Computed values

SrFe2O4 in P21/m, temperature: 300 K by r²SCAN+U => median mean free path (MFP) of heat-conducting phonons 46 nm, median velocity of the phonons responsible for heat conduction 3.3 km s⁻¹, median τ of heat-carrying phonons 12 ps
MnSc2Se2S2 in Cm, temperature: 300 K by DFT-r2SCAN => median mean free path (MFP) of heat-conducting phonons 20 nm, median velocity of the phonons responsible for heat conduction 2.7 km s⁻¹, median τ of heat-carrying phonons 6.6 ps
InSbSe in Cm, temperature: 600 K by r²SCAN+rVV10 => median mean free path (MFP) of heat-conducting phonons 17 nm, median velocity of the phonons responsible for heat conduction 1.4 km s⁻¹, median τ of heat-carrying phonons 12 ps
half-Heusler VCoSn, temperature: 600 K by DFT-r2SCAN => median mean free path (MFP) of heat-conducting phonons 22 nm, median velocity of the phonons responsible for heat conduction 2.8 km s⁻¹, median τ of heat-carrying phonons 7.3 ps
BaNi(SeO4)2 in R-3, at 300 K by r²SCAN+U => median mean free path (MFP) of heat-conducting phonons 14 nm, median velocity of the phonons responsible for heat conduction 2.1 km s⁻¹, median τ of heat-carrying phonons 4.9 ps
Na2MoO3(SeO3) in P213, temperature: 300 K by DFT-r2SCAN => median mean free path (MFP) of heat-conducting phonons 17 nm, median velocity of the phonons responsible for heat conduction 2.6 km s⁻¹, median τ of heat-carrying phonons 6.8 ps
RhTe6I3 in R-3c, temperature: 300 K by r²SCAN+rVV10 => median mean free path (MFP) of heat-conducting phonons 12 nm, median velocity of the phonons responsible for heat conduction 1.3 km s⁻¹, median τ of heat-carrying phonons 12 ps
Pd7Se2 in P21/c, temperature: 300 K by DFT-r2SCAN => median mean free path (MFP) of heat-conducting phonons 3.9 nm, median velocity of the phonons responsible for heat conduction 1.5 km s⁻¹, median τ of heat-carrying phonons 2.0 ps
dihafnium silicide in I4/mcm, temperature: 600 K by DFT-r2SCAN => median mean free path (MFP) of heat-conducting phonons 94 nm, median velocity of the phonons responsible for heat conduction 2.3 km s⁻¹, median τ of heat-carrying phonons 44 ps
α-osmium tetraphosphide, temperature: 600 K by DFT-r2SCAN => median mean free path (MFP) of heat-conducting phonons 71 nm, median velocity of the phonons responsible for heat conduction 3.9 km s⁻¹, median τ of heat-carrying phonons 17 ps
Na5ReO6 in C2/m, temperature: 300 K by DFT-r2SCAN => median mean free path (MFP) of heat-conducting phonons 13 nm, median velocity of the phonons responsible for heat conduction 2.8 km s⁻¹, median τ of heat-carrying phonons 4.9 ps
lutetium molybdate in C2/c, temperature: 600 K by DFT-r2SCAN => median mean free path (MFP) of heat-conducting phonons 2.9 nm, median velocity of the phonons responsible for heat conduction 2.1 km s⁻¹, median τ of heat-carrying phonons 1.5 ps
wurtzite magnesium oxide, temperature: 300 K by DFT-r2SCAN => median mean free path (MFP) of heat-conducting phonons 64 nm, median velocity of the phonons responsible for heat conduction 5.0 km s⁻¹, median τ of heat-carrying phonons 11 ps
elpasolite K2LiAlF6, temperature: 300 K by DFT-r2SCAN => median mean free path (MFP) of heat-conducting phonons 11 nm, median velocity of the phonons responsible for heat conduction 3.4 km s⁻¹, median τ of heat-carrying phonons 3.2 ps
Cu3SbS4 in Pmn21, at 300 K by DFT-r2SCAN => median mean free path (MFP) of heat-conducting phonons 98 nm, median velocity of the phonons responsible for heat conduction 2.3 km s⁻¹, median τ of heat-carrying phonons 39 ps
BiMnS2Br in C2/m, temperature: 300 K by DFT-r2SCAN => median mean free path (MFP) of heat-conducting phonons 14 nm, median velocity of the phonons responsible for heat conduction 1.7 km s⁻¹, median τ of heat-carrying phonons 8.1 ps
BaCo(SeO3)2 in Pnma, temperature: 300 K by r²SCAN+U => median mean free path (MFP) of heat-conducting phonons 20 nm, median velocity of the phonons responsible for heat conduction 2.2 km s⁻¹, median τ of heat-carrying phonons 8.8 ps
ZnBeS2 in Pna21, temperature: 300 K by DFT-r2SCAN => median mean free path (MFP) of heat-conducting phonons 280 nm, median velocity of the phonons responsible for heat conduction 3.4 km s⁻¹, median τ of heat-carrying phonons 72 ps
potassium stannate trihydrate in R-3, temperature: 300 K by DFT-r2SCAN => median mean free path (MFP) of heat-conducting phonons 14 nm, median velocity of the phonons responsible for heat conduction 2.6 km s⁻¹, median τ of heat-carrying phonons 4.9 ps
yttrium oxyorthogermanate in P21/c, temperature: 300 K by DFT-r2SCAN => median mean free path (MFP) of heat-conducting phonons 38 nm, median velocity of the phonons responsible for heat conduction 3.3 km s⁻¹, median τ of heat-carrying phonons 8.9 ps
CaVP2O7 in P-1, temperature: 300 K by r²SCAN+U => median mean free path (MFP) of heat-conducting phonons 9.3 nm, median velocity of the phonons responsible for heat conduction 3.1 km s⁻¹, median τ of heat-carrying phonons 2.8 ps
Th3As4 in I-43d, temperature: 300 K by r²SCAN+rVV10 => median mean free path (MFP) of heat-conducting phonons 30 nm, median velocity of the phonons responsible for heat conduction 2.1 km s⁻¹, median τ of heat-carrying phonons 16 ps
CoSn2O5 in Cmcm, temperature: 300 K by r²SCAN+U => median mean free path (MFP) of heat-conducting phonons 56 nm, median velocity of the phonons responsible for heat conduction 3.0 km s⁻¹, median τ of heat-carrying phonons 14 ps
Sr3Al2N4 in Pnna, temperature: 600 K by DFT-r2SCAN => median mean free path (MFP) of heat-conducting phonons 3.3 nm, median velocity of the phonons responsible for heat conduction 3.0 km s⁻¹, median τ of heat-carrying phonons 1.8 ps